DFT results

Q: What does r²SCAN give for Sr₂CuIn₃ in #69?
A: The energy above hull is 78 meV/atom, the cohesive energy is 2.87 eV/atom, the states at Fermi level is 0.51 per eV per atom, the unenhanced Sommerfeld coefficient is 7.20 mJ/(mol K²) and the density is 5.69 g/cm³.

Task: estimate the r²SCAN result for Ni2RuCu in P4/mmm.
Answer: energy above hull 101 meV/atom, cohesive energy 4.77 eV/atom, states at Fermi level 0.80 per eV per atom, unenhanced Sommerfeld coefficient 7.56 mJ/(mol K²) and density 10.16 g/cm³

Task: estimate the PBEsol+DMFT result for ordered Mo₀.₂₅W₀.₇₅ in #10.
Answer: electronic heat capacity coefficient γ 1.122 mJ/(mol K²)

Task: estimate the r2SCAN+rVV10 result for La8SnBi3Te4 in R-3m.
Answer: energy above hull 7 meV/atom, cohesive energy 5.00 eV/atom, states at Fermi level 0.43 per eV per atom, unenhanced Sommerfeld coefficient 16.3 mJ/(mol K²), density 7.01 g/cm³ and formation energy with spin-orbit coupling -1.555 eV/atom

Q: What does r²SCAN give for BaAgIn₂Sn in #44?
A: The energy above hull is 36 meV/atom, the cohesive energy is 3.05 eV/atom, the states at Fermi level is 0.28 per eV per atom, the unenhanced Sommerfeld coefficient is 3.30 mJ/(mol K²), the density is 6.91 g/cm³ and the formation energy with spin-orbit coupling is -0.464 eV/atom.

Q: What does r²SCAN give for Zr₆C₅ in #151?
A: The energy above hull is 0.0 meV/atom, the cohesive energy is 7.54 eV/atom, the states at Fermi level is 0.25 per eV per atom, the unenhanced Sommerfeld coefficient is 6.4 mJ/(mol K²) and the density is 6.39 g/cm³.

Q: What does r²SCAN give for ordered Ga₁.₇₅Al₀.₂₅O₃ in #2?
A: The isochoric heat capacity (50 K) is 8.5 J/(mol K), the isochoric heat capacity (100 K) is 31.0 J/(mol K), the isochoric heat capacity (200 K) is 68.0 J/(mol K), the isochoric heat capacity (298 K) is 89.5 J/(mol K), the isochoric heat capacity (600 K) is 113.5 J/(mol K) and the isochoric heat capacity (1000 K) is 120.5 J/(mol K).

Q: What does PBEsol+DMFT give for HfNbSe4 in P2/m?
A: The electronic heat capacity coefficient γ is 6.912 mJ/(mol K²).

Task: estimate the r²SCAN result for CuAu₃ZnGa in #11.
Answer: energy above hull 49 meV/atom, cohesive energy 3.20 eV/atom, states at Fermi level 0.24 per eV per atom, unenhanced Sommerfeld coefficient 3.36 mJ/(mol K²), density 13.85 g/cm³ and formation energy with spin-orbit coupling -0.133 eV/atom

Q: What does r²SCAN give for Ta₃Nb₄In in #123?
A: The energy above hull is 66 meV/atom, the cohesive energy is 6.49 eV/atom, the states at Fermi level is 1.01 per eV per atom, the unenhanced Sommerfeld coefficient is 19.12 mJ/(mol K²), the density is 11.6 g/cm³ and the formation energy with spin-orbit coupling is 0.010 eV/atom.

Task: estimate the r²SCAN result for SrY₂Ni₄Ga₂ in #12.
Answer: energy above hull 39 meV/atom, cohesive energy 4.28 eV/atom, states at Fermi level 0.61 per eV per atom, unenhanced Sommerfeld coefficient 12.87 mJ/(mol K²) and density 6.36 g/cm³

Task: estimate the r2SCAN+rVV10 result for CsNaAs₃ in #69.
Answer: energy above hull 67 meV/atom, cohesive energy 2.67 eV/atom, states at Fermi level 0.09 per eV per atom, unenhanced Sommerfeld coefficient 1.10 mJ/(mol K²) and density 4.03 g/cm³

Q: What does r2SCAN+U give for Ba₂MnTiO₆ in #166?
A: The isochoric heat capacity (50 K) is 34 J/(mol K), the isochoric heat capacity (100 K) is 85 J/(mol K), the isochoric heat capacity (200 K) is 160 J/(mol K), the isochoric heat capacity (298 K) is 198 J/(mol K), the isochoric heat capacity (600 K) is 234 J/(mol K) and the isochoric heat capacity (1000 K) is 244 J/(mol K).

Q: What does r2SCAN+rVV10 give for KAl2Br7 in P21/c?
A: The isochoric heat capacity (50 K) is 129 J/(mol K), the isochoric heat capacity (100 K) is 179 J/(mol K), the isochoric heat capacity (200 K) is 218 J/(mol K), the isochoric heat capacity (298 K) is 233 J/(mol K), the isochoric heat capacity (600 K) is 245 J/(mol K) and the isochoric heat capacity (1000 K) is 248 J/(mol K).

Q: What does r²SCAN give for Ag₃In with 2 of 15 Ag atoms replaced by Pt and 1 of 5 In atoms by Ga (remark: it fails the test of stability)?
A: The volume change on forming from the elements is -6.19 %, the heat of formation is -0.1015 eV/atom and the energy above competing phases is 0.091 eV/atom.

Q: What does r2SCAN+rVV10 give for a-Sb₂₆Te₇₄ (remark: a learned potential made the glass)?
A: The vibrational entropy at 300 K is 6.17 k_B per atom and the zero-point energy is 16.1 meV/atom.

Q: What does r²SCAN give for Co₅Si in #65?
A: The energy above hull is 74 meV/atom, the cohesive energy is 4.80 eV/atom, the states at Fermi level is 0.60 per eV per atom, the unenhanced Sommerfeld coefficient is 8.52 mJ/(mol K²) and the density is 8.23 g/cm³.

Q: What does r2SCAN+rVV10 give for Ba₃Y₃MgSe₈ in #166?
A: The energy above hull is 77 meV/atom, the cohesive energy is 5.00 eV/atom, the states at Fermi level is 0.21 per eV per atom, the unenhanced Sommerfeld coefficient is 7.5 mJ/(mol K²) and the density is 4.95 g/cm³.

Q: What does r²SCAN give for BaAgF₄ in #140?
A: The vibrational entropy (50 K) is 27.6 J/(mol K), the vibrational entropy (100 K) is 72.0 J/(mol K), the vibrational entropy (200 K) is 144.6 J/(mol K), the vibrational entropy (298 K) is 196.2 J/(mol K), the vibrational entropy (600 K) is 295.8 J/(mol K) and the vibrational entropy (1000 K) is 370.8 J/(mol K).

Task: estimate the PBEsol+DMFT result for Ni₈Zn in #139 ([110] axis strained uniaxially by +2%).
Answer: electronic heat capacity coefficient γ 113.49 mJ/(mol K²)

Task: estimate the PBEsol+DMFT result for Nb₄LiAlC₂ in #187.
Answer: electronic heat capacity coefficient γ 11.032 mJ/(mol K²)

Task: estimate the GGA-PBEsol result for Cu₃NbSe₂Te₂ in #35.
Answer: lowest optical phonon at the zone centre (negative if imaginary) 66.20 cm⁻¹, mean linear thermal expansion coefficient at 300 K 11.55 10⁻⁶/K, mean Grüneisen parameter at 300 K 0.799, heat capacity at constant pressure at 300 K 190.96 J/(mol K) and entropy at 298.15 K 295.60 J/(mol K)

Task: estimate the r2SCAN+rVV10 result for a-Al₀.₅₉Ti₀.₂₉Zr₀.₁₂O₁.₇₀₅ (remark: a learned potential made the glass).
Answer: vibrational entropy at 300 K 1.78 k_B per atom and zero-point energy 83.3 meV/atom

Task: estimate the r²SCAN result for Sc₂V₄Zn₃N₃ in #15.
Answer: energy above hull 66 meV/atom, cohesive energy 4.79 eV/atom, states at Fermi level 0.52 per eV per atom, unenhanced Sommerfeld coefficient 14.6 mJ/(mol K²) and density 5.90 g/cm³

Q: What does PBEsol+DMFT give for NbIrCo2 in Amm2 (-2% uniaxial strain along [010])?
A: The electronic heat capacity coefficient γ is 10.608 mJ/(mol K²).

Task: estimate the r2SCAN+rVV10 result for PaS₃ in #11.
Answer: energy above hull 4 meV/atom, cohesive energy 5.57 eV/atom, states at Fermi level 0.22 per eV per atom, unenhanced Sommerfeld coefficient 2.04 mJ/(mol K²), density 5.87 g/cm³ and formation energy with spin-orbit coupling -1.561 eV/atom

Q: What does r2SCAN, harmonic give for LaAuAl₃ in #107 (element: Au)?
A: The ratio of the lowest phonon gap's upper edge to its lower (1 if there is no gap) by r2SCAN is 1.31, the zero-point energy by r2SCAN is 35.6 meV per atom, the vibrational entropy at 298 K by r2SCAN is 159.0 J/(mol K), the mean frequency of Au's vibrations by r2SCAN is 93 cm⁻¹, the mean force constant of Au by r2SCAN is 135 N/m and the root-mean-square displacement of Au along one axis at 0 K by r2SCAN is 0.0331 Å.

Q: What does PBEsol+DMFT give for Ba2CaCu2Tl2O8 in I4/mmm?
A: The electronic heat capacity coefficient γ is 4.83 mJ/(mol K²).

Task: estimate the PBEsol+DMFT result for a (0001)-oriented film of RuIr₂Co₂ (thickness: approx. 10 Å, indexing: ordered cell).
Answer: electronic heat capacity coefficient γ 45.820 mJ/(mol K²)

Task: estimate the r²SCAN result for ScCuGe in #194.
Answer: energy above hull 56 meV/atom, cohesive energy 4.59 eV/atom, states at Fermi level 0.35 per eV per atom, unenhanced Sommerfeld coefficient 2.46 mJ/(mol K²) and density 6.08 g/cm³

Task: estimate the r²SCAN result for Ba2Ni5Sn4 in C2/m.
Answer: energy above hull 67 meV/atom, cohesive energy 4.01 eV/atom, states at Fermi level 0.61 per eV per atom, unenhanced Sommerfeld coefficient 15.7 mJ/(mol K²), density 7.02 g/cm³ and formation energy with spin-orbit coupling -0.339 eV/atom

Q: What does r2SCAN, harmonic, at constant volume give for LaTmO₂Te in #107?
A: The harmonic heat capacity at 298 K by r2SCAN is 109.0 J/(mol K).